Calculated properties

When electrons in LaScB2O6 (R-3, no. 148) is calculated with r2SCAN + SOC (remark: The electrons are so heavy that they may hop rather than move in bands, which the calculation assumes), the 900 K Seebeck coefficient when doped to 1e+18 carriers per cubic centimeter is -919 μV K⁻¹, the 900 K Seebeck coefficient when doped to 1e+19 carriers per cubic centimeter is -721 μV K⁻¹, the 900 K Seebeck coefficient when doped to 1e+20 carriers per cubic centimeter is -523 μV K⁻¹ and the 900 K Seebeck coefficient when doped to 1e+21 carriers per cubic centimeter is -324 μV K⁻¹.

When electrons in La4As2O4S5 (P1, no. 1) is calculated with r2SCAN + SOC, the 900 K Seebeck coefficient when doped to 1e+18 carriers per cubic centimeter is -750 μV K⁻¹, the 900 K Seebeck coefficient when doped to 1e+19 carriers per cubic centimeter is -551 μV K⁻¹, the 900 K Seebeck coefficient when doped to 1e+20 carriers per cubic centimeter is -353 μV K⁻¹ and the 900 K Seebeck coefficient when doped to 1e+21 carriers per cubic centimeter is -152 μV K⁻¹.

When holes in Al2ScCON (R-3m, no. 166) is calculated with HSE06 + SOC, the 900 K Seebeck coefficient when doped to 1e+18 carriers per cubic centimeter is 556 μV K⁻¹, the 900 K Seebeck coefficient when doped to 1e+19 carriers per cubic centimeter is 414 μV K⁻¹, the 900 K Seebeck coefficient when doped to 1e+20 carriers per cubic centimeter is 216 μV K⁻¹ and the 900 K Seebeck coefficient when doped to 1e+21 carriers per cubic centimeter is 44 μV K⁻¹.

We ran HSE06 + SOC on holes in 1T-platinum(IV) sulfide (P-3m1, no. 164) and found that its 900 K Seebeck coefficient when doped to 1e+18 carriers per cubic centimeter is 698 μV K⁻¹, its 900 K Seebeck coefficient when doped to 1e+19 carriers per cubic centimeter is 526 μV K⁻¹, its 900 K Seebeck coefficient when doped to 1e+20 carriers per cubic centimeter is 329 μV K⁻¹ and its 900 K Seebeck coefficient when doped to 1e+21 carriers per cubic centimeter is 144 μV K⁻¹.

We ran r2SCAN + SOC on electrons in CuCd2GaS4 (Cm) (remark: The undoped crystal's own electrons and holes change the coefficient by 10 μV/K or more up to 10¹⁸ per cm³ at 600 K and up to 10¹⁹ at 900 K, and the second set's often at heavier doping and lower temperature too. Those values hang on the gap, and on giving electrons and holes the same relaxation time. r2SCAN usually makes a gap too narrow. HSE06 gives these bands a gap of 1.13 eV) and found that its 900 K Seebeck coefficient when doped to 1e+18 carriers per cubic centimeter is -133 μV K⁻¹, its 900 K Seebeck coefficient when doped to 1e+19 carriers per cubic centimeter is -153 μV K⁻¹ and its 900 K Seebeck coefficient when doped to 1e+20 carriers per cubic centimeter is -99 μV K⁻¹.

We ran HSE06 + SOC on holes in rock-salt BaSe (Fm-3m) and found that its 900 K Seebeck coefficient when doped to 1e+18 carriers per cubic centimeter is 731 μV K⁻¹, its 900 K Seebeck coefficient when doped to 1e+19 carriers per cubic centimeter is 533 μV K⁻¹, its 900 K Seebeck coefficient when doped to 1e+20 carriers per cubic centimeter is 340 μV K⁻¹ and its 900 K Seebeck coefficient when doped to 1e+21 carriers per cubic centimeter is 176 μV K⁻¹.

When electrons in HgMg3S4 (P-43m, no. 215) is calculated with r2SCAN + SOC, the 900 K Seebeck coefficient when doped to 1e+18 carriers per cubic centimeter is -458 μV K⁻¹, the 900 K Seebeck coefficient when doped to 1e+19 carriers per cubic centimeter is -264 μV K⁻¹ and the 900 K Seebeck coefficient when doped to 1e+20 carriers per cubic centimeter is -108 μV K⁻¹.

When electrons in SeO2 (P212121) is calculated with HSE06 + SOC, the 900 K Seebeck coefficient when doped to 1e+18 carriers per cubic centimeter is -800 μV K⁻¹, the 900 K Seebeck coefficient when doped to 1e+19 carriers per cubic centimeter is -602 μV K⁻¹, the 900 K Seebeck coefficient when doped to 1e+20 carriers per cubic centimeter is -404 μV K⁻¹ and the 900 K Seebeck coefficient when doped to 1e+21 carriers per cubic centimeter is -209 μV K⁻¹.

When electrons in lithium monosilicide (I41/a, no. 88) is calculated with r2SCAN + SOC (remark: The undoped crystal's own electrons and holes change the coefficient by 10 μV/K or more up to 10¹⁹ per cm³ at 300 K, up to 10²⁰ at 600 K and up to 10²⁰ at 900 K, and the second set's often at heavier doping and lower temperature too. Those values hang on the gap, and on giving electrons and holes the same relaxation time. r2SCAN usually makes a gap too narrow. HSE06 gives these bands a gap of 0.23 eV), the 900 K Seebeck coefficient when doped to 1e+18 carriers per cubic centimeter is -28 μV K⁻¹, the 900 K Seebeck coefficient when doped to 1e+19 carriers per cubic centimeter is -42 μV K⁻¹, the 900 K Seebeck coefficient when doped to 1e+20 carriers per cubic centimeter is -144 μV K⁻¹ and the 900 K Seebeck coefficient when doped to 1e+21 carriers per cubic centimeter is -115 μV K⁻¹.

When electrons in ScYN2 (P4/mmm, no. 123) is calculated with r2SCAN + SOC (remark: The undoped crystal's own electrons and holes change the coefficient by 10 μV/K or more up to 10¹⁸ per cm³ at 600 K and up to 10¹⁹ at 900 K, and the second set's often at heavier doping and lower temperature too. Those values hang on the gap, and on giving electrons and holes the same relaxation time. r2SCAN usually makes a gap too narrow. HSE06 gives these bands a gap of 0.97 eV), the 900 K Seebeck coefficient when doped to 1e+18 carriers per cubic centimeter is -136 μV K⁻¹, the 900 K Seebeck coefficient when doped to 1e+19 carriers per cubic centimeter is -252 μV K⁻¹, the 900 K Seebeck coefficient when doped to 1e+20 carriers per cubic centimeter is -206 μV K⁻¹ and the 900 K Seebeck coefficient when doped to 1e+21 carriers per cubic centimeter is -71 μV K⁻¹.

When holes in BaBi2Nb2O9 (I4/mmm) is calculated with r2SCAN + SOC, the 900 K Seebeck coefficient when doped to 1e+18 carriers per cubic centimeter is 771 μV K⁻¹, the 900 K Seebeck coefficient when doped to 1e+19 carriers per cubic centimeter is 572 μV K⁻¹, the 900 K Seebeck coefficient when doped to 1e+20 carriers per cubic centimeter is 375 μV K⁻¹ and the 900 K Seebeck coefficient when doped to 1e+21 carriers per cubic centimeter is 183 μV K⁻¹.

We ran HSE06 + SOC on holes in SnHfS3 (Pnma, no. 62) and found that its 900 K Seebeck coefficient when doped to 1e+18 carriers per cubic centimeter is 634 μV K⁻¹, its 900 K Seebeck coefficient when doped to 1e+19 carriers per cubic centimeter is 436 μV K⁻¹, its 900 K Seebeck coefficient when doped to 1e+20 carriers per cubic centimeter is 243 μV K⁻¹ and its 900 K Seebeck coefficient when doped to 1e+21 carriers per cubic centimeter is 77 μV K⁻¹.